First-principles data

According to DFT (PBEsol), a two-dimensional crystal of ScSb₃Se₄Te₂ (+3% uniaxial strain in its plane, at right angles to a shortest lattice vector) has a hole effective mass (harmonic mean over directions) of 0.487 m_0, a strain energy per atom of 4.647 meV atom⁻¹ and a uniaxial stress (tension positive) of 1.759 N/m. At the hybrid DFT (HSE06) level, KNbMoO₆ [P3] shows a theoretical band gap Eg of 4.71 eV. At the r²SCAN+U level, Pu₃Br₃Cl₄ [I4̄3d] shows a net spin moment of 1.70 μB/atom. At the DFT (PBEsol) level, Cu₂CrGeSe₄ [I4̄2m] (+3% biaxial strain in the (001) plane) shows a lattice strain Δd/d0 of the (001) planes of -4.731 %. At the r²SCAN with HSE06 band edges level, a Hf antisite on the Ca site in Sr₃CaHf₄O₁₂ [Pm] shows a ZPL for capture of a valence-band hole (initial charge state +1) of 5.19 eV, an E_rel (h⁺ capture at q = +1) of 1.25 eV, an average phonon energy for hole capture in charge state +1 of 54 meV, a lower-bound Huang-Rhys factor for capture of a hole by the defect with charge +1 of 23.0, a classical energy barrier for hole capture by multiphonon emission at charge +1 of 3.11 eV and a PL peak position for radiative hole capture by the +1 charge state of 3.94 eV. At the r²SCAN+rVV10 level, PbSc₃N₂ (101̄0) [P6₃/mmc] shows a surface energy of 1.52 J m-2. According to AM05, CaCu5-type LaNi₅ has a net spin moment of 0.21 μB/atom. At the r²SCAN+U level, Tl₂CuCo₃F₁₂ [P1] shows a Co–F nearest-neighbor distance of 1.84 Å, a Cu–F nearest-neighbor distance of 1.88 Å and a Tl–F nearest-neighbor distance of 2.75 Å. At the DFT (r2SCAN) level, CoNi2InC [P4/mmm] shows an average Bader volume of Co of 10.8 Å3, an average Bader volume of Ni of 10.9 Å3, an average Bader volume of In of 15.5 Å3 and an average Bader volume of C of 8.4 Å3. According to DFT (r2SCAN), Ba₂ZnSbP [P2₁/m] has a temperature coefficient of the conduction band edge at room temperature (fixed lattice) of -0.15 meV/K, a ZPR_c at fixed lattice constants of -33 meV and a CB edge energy shift ΔEc at room temperature excluding lattice expansion of -66 meV. At the DFT (r2SCAN) level, BaSiF [R3̄m] shows an electron density-of-states effective mass of 1.2 m_0, an effective density of states in the conduction band at room temperature of 3.5e+19 per cm³, an energy separation between the two lowest conduction bands of 1.51 eV, a mh* of 1.8 m_0, a hole density-of-states effective mass of 2.2 m_0 and a VB effective density of states at room temperature of 8.4e+19 per cm³. At the DFT (PBEsol) level, Cu₄TiTe₄ [I4̄2m] shows a lowest zone-center optical phonon frequency (negative if imaginary) of 61.75 cm^-1. At the DFT (r2SCAN) level, HfNbO₄ [P2₁/c] (remark: has imaginary modes; without LO-TO splitting) shows a highest-frequency Γ mode without LO–TO splitting of 750 cm^-1. At the r²SCAN+rVV10 level, AuZrF6 [P-1] shows a bandgap pressure coefficient αP of 1.4 meV/GPa, a theoretical volume deformation potential of the band gap aV of -0.04 eV, a theoretical direct band gap deformation potential ∂Eg,dir/∂ln V of 0.04 eV, a normalized volume derivative of the magnetic moment, (V/M)(dM/dV) of 0.02 and a hydrostatic bulk modulus of 29.4 GPa. At the DFT (r2SCAN) level, RuB [Immm] shows a per-axis rms displacement of Ru atoms from equilibrium at 0 K of 0.029 Å and a per-axis rms displacement of B atoms from equilibrium at 0 K of 0.055 Å. At the r²SCAN with HSE06 band edges level, a Co dopant on an In site in orthorhombic perovskite LaInO₃ shows an acceptor level (1-/0) above Ev of 2.19 eV and an acceptor level (1-/0) below Ec of 2.11 eV.